| Crystal | Symmetry | Theory | Mean linear expansion coefficient α at 300 K [10⁻⁶/K] | Mean Gruneisen parameter ⟨γ⟩ (300 K) | Cp(300 K) [J/(mol K)] | S at 298.15 K [J/(mol K)] | experiment |
|---|---|---|---|---|---|---|---|
| palladium sulfide (PdS) | P4_2/mmc, tetragonal | r²SCAN | 4.605 | 0.740 | 44.02 | 55.78 | PdS (P42/m): heat capacity 10.374 cal/(mol K) (298 K), standard entropy 46 J/(mol K) (298 K) |